crystal & symmetry & method & result \\
\hline
GaIn₄N₂As₃ & Cm, #8 & DFT-PBEsol & unit cell volume 419.4 Å³; number of atoms in the cell 20; volume per atom 20.97 Å³ \\
cubic cadmium sulfide & F4̄3m, #216 & PET-OMat-S (machine-learned potential) & unit cell volume (Z = 4) 209.2 Å³ \\
Ba3Ni & Cmmm & DFT-r2SCAN & unit cell volume 394.6 Å³; number of atoms in the cell 8 \\
AgAuSe2 & C2/m & DFT-r2SCAN & unit cell volume 185.6 Å³; number of atoms in the cell 8 \\
Sn₂CGe & P3m1, #156 & DFT-PBEsol & unit cell volume (Z = 3) 260.5 Å³; volume per atom 21.71 Å³ \\
gamma′-trinickel aluminide & Pm3̄m, #221 & optB86b-vdW & unit cell volume (Z = 1) 44.44 Å³; volume per atom 11.11 Å³ \\
fcc iron & - & MEAM (force field) & unit cell volume 47.13 Å³; number of atoms in the cell 4; volume per atom 11.78 Å³ \\
TlRb₂Cl₅ & I4mm, #107 & PET-MAD-S 1.6 (machine-learned potential) & unit cell volume 541.7 Å³; number of atoms in the cell 16 \\
ordered K₀.₅Na₀.₅ZnAs & P3̄m1, #164 & PET-OMat-S (machine-learned potential) & unit cell volume (6 atoms) 150.4 Å³ \\
rock-salt PbTe & Fm-3m & RPBE & unit cell volume 292.5 Å³; number of atoms in the cell 8; volume per atom 36.56 Å³ \\
CuBa₂P₂ & Cmc2₁, #36 & DFT-PBEsol & unit cell volume (Z = 4) 564.1 Å³ \\
Tc₃Pb₂O₈ & P2/m, #10 & DFT-HSE06 & unit cell volume 159.8 Å³; number of atoms in the cell 13 \\
PbZnO2 & P4mm & DFT (LDA) & unit cell volume 62.37 Å³; number of formula units Z 1; volume per atom 15.59 Å³ \\
C6H12O6Re2S2 & P-1 & DFT (LDA) & unit cell volume 286.8 Å³; number of formula units Z 1 \\
ZrHfCTe & P6̄m2, #187 & DFT-r2SCAN & unit cell volume (8 atoms) 143.2 Å³; volume per atom 17.90 Å³ \\
LaYGa2S6 & P4/mmm & DFT-PBEsol & unit cell volume 204.1 Å³; number of formula units Z 1; volume per atom 20.41 Å³ \\